Simulation summary

According to MACE-MPA-0 (machine-learned potential), hexagonal Sr6GaN5 (P63/mcm, hexagonal) has a unit cell volume (24 atoms) of 510.4 Å³ and a volume per atom of 21.27 Å³.

At the LDA level, Y2Ru3Ni (R-3m) shows a conventional cell volume (hexagonal axes) of 291.4 Å³, a number of formula units Z of 3 and a volume per atom of 16.19 Å³.

According to LDA, trigonal Zn4Ge4Te3Se (P3m1, trigonal) has a unit cell volume (12 atoms) of 249.9 Å³.

At the GFN1-xTB (tight binding) level, InAl2P2As (I-4m2) shows a cell volume of 274.5 Å³ and a number of formula units Z of 2.

At the r2SCAN+rVV10 level, monoclinic C12H16N2 (P21/c, monoclinic) shows a unit cell volume (Z = 2) of 523.2 Å³.

According to PET-OMAD-S (machine-learned potential), SnGe3 (R3m) has a unit cell volume (hexagonal axes, 12 atoms) of 308.4 Å³.

According to PBEsol, monoclinic BiVO4 (C2, monoclinic) has a unit-cell volume of 180.3 Å³ and a number of atoms in the cell of 12.

According to r2SCAN-L, trigonal Yb6O6SeS2 (P-31m, trigonal) has a unit cell volume (15 atoms) of 234.7 Å³.

At the r2SCAN+rVV10 level, anorpiment (As2S3) shows a unit-cell volume of 493.8 Å³ and a number of formula units Z of 4.

At the r2SCAN+rVV10 level, rhombohedral Cu2Te3I2 (R-3m, rhombohedral) shows a unit cell volume (hexagonal axes) of 646.8 Å³, a number of atoms in the cell of 21 and a volume per atom of 30.80 Å³.

According to PBE+U, trigonal YCr3ZnO8 (P3m1, trigonal) has a conventional cell volume of 155.9 Å³, a number of atoms in the cell of 13 and a volume per atom of 11.99 Å³.

According to LDA, tetragonal AgCuSn (I4mm, tetragonal) has a cell volume V (Z = 2) of 101.1 Å³.